Computed values

crystal	symmetry	system	theory	remark	result	measured
Y8PtP3Se4	R-3m	-	r²SCAN	-	interband part of Im ε(ω) at a photon energy of 0.5 eV 39; interband part of Im ε(ω) at a photon energy of 0.75 eV 29; interband part of Im ε(ω) at a photon energy of 1 eV 19; interband part of Im ε(ω) at a photon energy of 1.25 eV 7.2; interband part of Im ε(ω) at a photon energy of 1.5 eV 4.0; interband part of Im ε(ω) at a photon energy of 2 eV 3.3	-
Zr2Pd2GaSb	I-42d	-	r²SCAN	-	Sb c-axis RMS displacement at 298 K 0.071 angstrom; square root of the mean-square displacement (MSD) of Sb along an axis normal to c at 298 K 0.068 angstrom	-
LaCu4In	Cmmm	-	r²SCAN	-	mean atomic volume 17 A^3/atom	-
orthorhombic LaInO3	-	-	r2SCAN with HSE06 band edges	-	p-type pinning level above the valence band edge 0.78 eV; n-type doping limit below the CBM 0.36 eV	-
LiReO4	C2/m	-	r²SCAN	-	ρ 5.22 g/cc; energy above the convex hull of competing phases 11 meV/atom; cohesive energy per atom 5.40 eV per atom	LiReO4 (phase not stated): density = 4.61 g/cm³
TaNi2Al5	I4/mmm	-	r²SCAN	-	density of states N(E) averaged over approximately E_F ± 0.2 eV 0.263 states/eV per atom; polycrystalline shear modulus in the Voigt-Reuss-Hill approximation 97.72 GPa; E_Hill 242.0 GPa; C11 283.0 GPa; C12 71.40 GPa; C13 108.2 GPa	-
Ir3Ge2Te	P2_1/c	-	r2SCAN+rVV10	-	E_f -0.2 eV per atom	-
hexagonal Dy2O3	-	mobile holes (h⁺)	r2SCAN+SOC	-	maximum PF/τ at 300 K with a Seebeck coefficient of at least 100 μV/K in magnitude 13 ×10¹⁰ W/(m K² s)	-
LaMg9Ni3	C2/m	-	r²SCAN	-	NN Mg–Ni separation 2.70 angstrom; NN La–Mg separation 3.32 angstrom	-
La2InGa4Al3	P-4m2	-	r²SCAN	-	C11 80.7 GPa; C12 55.4 GPa; C13 64.6 GPa; C33 106 GPa; C44 42.6 GPa; C66 31.5 GPa	-
Ca3CrN3	Cmcm	-	r²SCAN	-	Weiss constant θ -79 K	-
KCaMnBr5	C2/c	-	r2SCAN+U+rVV10	-	electric field gradient V_zz at K 1.88 ×10²¹ V/m²; potassium electric field gradient (EFG) asymmetry parameter 0.01; magnitude of C_Q(K) 2.74 MHz; frequency of the uppermost K NQR line 1.37 MHz; electric field gradient V_zz at Ca -2.32 ×10²¹ V/m²; calcium electric field gradient (EFG) asymmetry parameter 0.21	-
C22H36CdN6O10S4	P-1	-	r2SCAN+rVV10	-	convex hull distance ΔE_hull 323 meV/atom; cohesive energy per atom 4.33 eV per atom; ρ 1.80 g/cc	-
SbOF3	P-1	-	r2SCAN+rVV10	-	depth of the monolayer conduction band minimum below the vacuum level 6.06 eV; overall nucleus-to-nucleus thickness of the 2D sheet 4.37 angstrom; center-to-center distance between adjacent layers in the bulk 4.77 angstrom; minimum interatomic separation between neighbouring layers 2.67 angstrom	-
RbPN2	C2/c	-	r²SCAN	-	mean Rb Bader volume 27.1 Å3; mean P Bader volume 3.9 Å3; mean N Bader volume 20.1 Å3	-
PNH3F5	P2_1/c	-	r2SCAN+rVV10	-	number of electrons in occupied 2p states per F atom 5.6; DOS-weighted average of E − E_VBM over occupied F 2p states -2.06 eV	-
LaAsO4	I4_1/a	substitutional Tb impurity at the La site, in the growth environment that most promotes this defect	r2SCAN with HSE06 band edges	further charges may be stable	ΔH_f (E_F = E_VBM + E_g/2) 0.33 eV	-
ZnAlVO4	Imma	-	r2SCAN+U	-	averaged Zn self-IFC 170 N/m; averaged Al self-IFC 295 N/m; averaged V self-IFC 361 N/m; averaged O self-IFC 243 N/m	-
AlNb4Te4Se4	F-43m	-	r2SCAN+rVV10	-	width of the fully spin-polarized energy window below the VBM 0.17 eV; width of the fully spin-polarized energy window above the CBM 0.12 eV	-
AuScTe2	P-42_1m	-	r2SCAN+rVV10 and r2SCAN	signs depend on the cell's orientation	e14 coefficient -0.66 C m⁻²; e36 coefficient -0.84 C m⁻²	-
La2RhZn	P2/m	-	r²SCAN	-	electric field gradient V_zz at Zn 1.77 ×10²¹ V/m²; zinc electric field gradient (EFG) asymmetry parameter 0.35; magnitude of C_Q(Zn) 5.23 MHz; frequency of the uppermost Zn NQR line 1.53 MHz	-
Sr2AgSi	R3m	-	r2SCAN+rVV10	-	electric field gradient V_zz at Ag 20.3 ×10²¹ V/m²; silver electric field gradient (EFG) asymmetry parameter 0.00; electric field gradient V_zz at Si 0.22 ×10²¹ V/m²; silicon electric field gradient (EFG) asymmetry parameter 0.00	-
Cs3KAu2O	Immm	-	r²SCAN	-	average electron effective mass 0.55 m_0	-
MgAg6Ga	P-1	-	r²SCAN	-	plasma frequency ω_p 6.49 eV; v_F,rms 9.54 ×10⁵ m/s; figure of merit ρ_0λ 11.9 ×10⁻¹⁶ Ω m²; minimum plasma frequency 6.31 eV; maximum Drude plasma frequency 6.65 eV; ρλ along the most favorable axis 11.3 ×10⁻¹⁶ Ω m²	-
Mn3FeO8	P63mc	-	r2SCAN+U	-	ratio of bulk to shear moduli (K/G) 1.72; longitudinal sound velocity v_L 7.22 km/s; speed of sound (transverse waves) 4.13 km/s; mean acoustic wave velocity 4.59 km/s; T_Debye 628 K; amorphous limit of the lattice thermal conductivity 1.8 W m⁻¹ K⁻¹	-
Fr2TlYBr6	Fm-3m	-	HSE06	-	calculated min. direct gap 4.42 eV; calculated E_g^SOC 4.17 eV; calculated minimum direct band gap with spin-orbit coupling 4.17 eV	-
NiAs-type TiAs	-	-	r²SCAN	-	percent expansion of the a axis for 1% volume expansion 0.42; per cent change in c-axis length for a unit-cell volume change of 1 per cent 0.16	-
langasite-type Ba3Ga3NbSi2O14	-	-	r²SCAN	-	C11 150 GPa; C12 64.4 GPa; C13 74.5 GPa; C33 170 GPa; C44 57.2 GPa; C14 -4.6 GPa	-
LaRu2	P6_3/mmc	-	r²SCAN	-	modulus of rigidity (G) 15.9 GPa; E-modulus 46.0 GPa; lateral contraction ratio ν 0.45; ρ 10 g/cc; bulk modulus (K) 148 GPa; universal anisotropic index 1.4	-
La2Ni3Ga	R-3m	-	r²SCAN	-	E_f -0.3 eV per atom	-
Cs2YAcS4	P2/m	-	r2SCAN+rVV10 shifted to the HSE06 gap	-	long-wavelength refractive index 2.12; high-frequency relative permittivity 4.49; n(589 nm) 2.21; zero-frequency electronic birefringence Δn(0) 0.063; Δn(589 nm) 0.080; V_d 16	-
Ca5TaN4F2	Amm2	-	HSE06	-	high-frequency relative permittivity 5.70; real part of the refractive index 2.39; n_max − n_min 0.573; R (below E_g) 0.168; electronic dipole polarizability 28.2 Å³ per formula unit	-